Calculated properties

PET-OMAD-S (machine-learned potential) gives Al5Sc3 (No. 65) a wavenumber of the lowest-lying optical phonon at the Brillouin zone centre (negative if imaginary) of 34.75 1/cm. r²SCAN+rVV10 shifted to the HSE06 gap gives C10H6Br4Cl2HgN2 (No. 117) a direct absorption edge (α = 1 μm⁻¹) of 4.39 eV, a calculated onset energy in excess of the band gap E_g of 0.22 eV, a direct absorption edge (α = 10 μm⁻¹) of 4.85 eV, a direct contribution to the absorption coefficient at 589 nm of 0.00 per μm and an ideal PCE at 0.5 μm absorber thickness (direct transitions only) of 0.0 %. r²SCAN+rVV10 shifted to the HSE06 gap predicts that Tl2TiI4Br2 (No. 12) has an index of refraction at 589 nm along a principal axis tilted 9° from a of 3.09, a refractive index n for 589 nm light polarised almost normal to the a–b plane of 3.40 and an index of refraction along b at a wavelength of 589 nm of 3.42. r2SCAN meta-GGA gives Ba4Ca3 (No. 139) a plasma energy of 1.49 eV, a root-mean-square Fermi velocity of 2.47 ×10⁵ m/s, a resistivity–mean free path product (ρλ) of 61.9 ×10⁻¹⁶ Ω m², a smallest principal plasma frequency of 1.39 eV, a maximum Drude plasma frequency of 1.66 eV and a ρλ product along the best axis of 54.8 ×10⁻¹⁶ Ω m². r2SCAN meta-GGA gives aurostibite (AuSb2) a plasma energy of 4.88 eV, a root-mean-square Fermi velocity of 7.75 ×10⁵ m/s and a resistivity–mean free path product (ρλ) of 16.8 ×10⁻¹⁶ Ω m². r2SCAN meta-GGA gives Sc3Ru2Ir (No. 164) a bulk modulus B_0 of 162 GPa. MACE-MPA-0 (machine-learned potential) gives Ca3MgO (No. 221) a bulk modulus B_0 of 39 GPa. r²SCAN + SOC gives Na4MoO2N2 (No. 2) a valence-band spin-splitting energy of 0.00 meV, a valence-band spin-splitting strength α_v of 0.00 eV Å, an energy separation of the spin-split conduction bands of 0.00 meV and a coefficient α of the linear-in-k spin splitting in the conduction band of 0.00 eV Å. r²SCAN+rVV10 shifted to the HSE06 gap predicts that TlBCl4 (P-421c) has a direct absorption edge (α = 1 μm⁻¹) of 5.78 eV, a calculated onset energy in excess of the band gap E_g of 0.01 eV, a direct absorption edge (α = 10 μm⁻¹) of 6.04 eV, a direct contribution to the absorption coefficient at 589 nm of 0.00 per μm and an ideal PCE at 0.5 μm absorber thickness (direct transitions only) of 0.0 %. r2SCAN meta-GGA predicts that Ga2AlB3 (P-1) has a ΔE_f of 0.1 eV per atom. r2SCAN meta-GGA gives Sn3W(PO4)6 (No. 146) (remark: signs depend on the cell's orientation) an electronic EO coefficient r33^el of 0.95 pm/V, an electronic EO coefficient r13^el of -0.47 pm/V, an electronic EO coefficient r22^el of -0.81 pm/V, an electronic EO coefficient r11^el of 0.65 pm/V, an electronic EO coefficient r51^el of -0.48 pm/V and an electronic EO coefficient r41^el of 0.00 pm/V. MS-PBEl gives LaAuGa2 (R-3m) (+1.5% biaxial strain in the (0001) plane) a V/N of 22 Å3/atom. HSE06 hybrid DFT gives ScSbSe3 (No. 11) (remark: doubtful: it includes the strain energy of another functional's geometry) a ΔE_f of -1.1 eV per atom. DFT (PBEsol) predicts that YPd2Al (No. 194) (remark: without LO-TO splitting) has a highest phonon wavenumber at q = 0 (without LO–TO splitting) of 293 1/cm. r2SCAN meta-GGA predicts that HfTiNbPd (No. 99) has an average Bader volume of Hf of 15.7 Å³, an average Bader volume of Ti of 11.9 Å³, an average Bader volume of Nb of 20.8 Å³ and an average Bader volume of Pd of 22.2 Å³. r2SCAN meta-GGA gives NiIrCu (No. 63) a 3d-projected electron count per Ni site in the occupied bands of 8.8, a band center ε_3d − E_F of occupied Ni states of -2.02 eV, a 5d-projected electron count per Ir site in the occupied bands of 8.0, a band center ε_5d − E_F of occupied Ir states of -3.66 eV, a 3d-projected electron count per Cu site in the occupied bands of 9.7 and a band center ε_3d − E_F of occupied Cu states of -2.84 eV. r2SCAN meta-GGA gives Pd3InAl (P21/m) a reflectance (λ = 450 nm) of 51 %, a reflectance (λ = 550 nm) of 56 %, a reflectance (λ = 633 nm) of 59 % and a reflectance (λ = 650 nm) of 61 %. PBEsol+DMFT gives vanadium on the Ga site in D019 Mn3Ga (No. 194) (substituted fraction x = 1/6) (remark: not the ground state) a largest persistent d-electron local moment in the paramagnet of 3.339 Bohr magnetons and a max. d-shell μ_inst of 3.543 Bohr magnetons. r2SCAN meta-GGA predicts that Ho3Pd2Ga9 (No. 71) has an unscreened Drude plasma energy of 2.88 eV, a lowest principal unscreened plasma frequency of 2.59 eV, a position of the lowest plasmon resonance of 14.69 eV, an opaque-surface solar absorptance α_sol of 40 %, a daylight transmission at 10 nm thickness of 14 % and an energy width ΔE of the hyperbolic window of 0.00 eV. r2SCAN meta-GGA predicts that KAsP2O8 (No. 147) has an effective mass of holes in the a–b plane of 4.1 mₑ and a m_h* along c of 2.4 mₑ. r2SCAN meta-GGA gives Co2Sn13 (No. 2) a modulus of elasticity in shear of 23.5 GPa, an E of 61.7 GPa, a Poisson ratio (ν) of 0.31, a ρ_calc of 7.11 g/cc, a bulk modulus of 53.0 GPa and an A_U of 0.95. TM predicts that Ga5AlP4Sb2 (No. 25) has a conduction-band effective mass of 0.17 mₑ. r²SCAN + SOC gives hole carriers in KCdCl3 (No. 62) a Seebeck coefficient at 600 K and a carrier concentration of 1e+18 cm⁻³ of 799 μV K⁻¹, a Seebeck coefficient at 600 K and a carrier concentration of 1e+19 cm⁻³ of 601 μV K⁻¹, a Seebeck coefficient at 600 K and a carrier concentration of 1e+20 cm⁻³ of 403 μV K⁻¹ and a Seebeck coefficient at 600 K and a carrier concentration of 1e+21 cm⁻³ of 207 μV K⁻¹. r2SCAN meta-GGA predicts that BaTiOF4 (No. 57) has a NN Ti–F separation of 1.85 Å, a NN Ti–O separation of 1.85 Å and a NN Ba–F separation of 2.68 Å. r²SCAN+rVV10 gives La4AlSbN (No. 63) a magnitude of the Sb quadrupole coupling constant of 106 MHz, a highest ν_NQR(Sb) of 30.9 MHz, a V_zz at the N nucleus of 3.90 ×10²¹ V/m², an EFG asymmetry parameter η at the N site of 0.01, a magnitude of the N quadrupole coupling constant of 1.93 MHz and a highest ν_NQR(N) of 1.45 MHz. r2SCAN meta-GGA gives Ca2ZrIr3 (No. 194) a reflectance (λ = 450 nm) of 47 %, a reflectance (λ = 550 nm) of 55 %, a reflectance (λ = 633 nm) of 56 % and a reflectance (λ = 650 nm) of 56 %. r²SCAN+rVV10 gives CuAu(101) on InTaO4(−111) (wolframite structure) (remark: this method failed a lab check: a work of adhesion's change between two substrates) a work of interfacial separation per unit area of 0.99 J/m², a work of adhesion W_ad (at most 2γ_metal) of 0.99 J/m² and a Young's contact angle of 107 deg. r2SCAN meta-GGA predicts that BaAg3As2 (No. 12) has a stiffness coefficient c44 of 24.3 GPa, a stiffness coefficient c55 of 32.4 GPa, a stiffness coefficient c66 of 22.5 GPa, a stiffness coefficient c15 of -12.6 GPa, a stiffness coefficient c25 of 2.1 GPa and a stiffness coefficient c35 of 1.4 GPa. r2SCAN meta-GGA gives NbMoZn4 (F-43m) an unscreened Drude plasma energy of 3.54 eV, a position of the lowest plasmon resonance of 16.27 eV, an opaque-surface solar absorptance α_sol of 44 %, a daylight transmission at 10 nm thickness of 17 % and a ⟨ε_2^inter⟩ (800–2500 nm) of 32. r²SCAN+rVV10 predicts that Cs3PrTm2Se6 (No. 12) has a hole effective mass along the a axis of 0.55 mₑ, a hole effective mass along the b axis of 0.56 mₑ and an effective mass of holes along c* of 4.0 mₑ. HSE06 hybrid DFT gives TaMoN (No. 129) a calculated E_g (with SOC) of 0.00 eV. r²SCAN+U shifted to the HSE06 gap predicts that MnSnWO6 (No. 163) has a RI (long-wavelength limit) of 2.20, an optical permittivity ε_opt of 4.83, an index of refraction at 589 nm of 2.31, a long-wavelength birefringence of 0.143, a birefringence (λ = 589 nm) of 0.164 and an Abbe value of 13.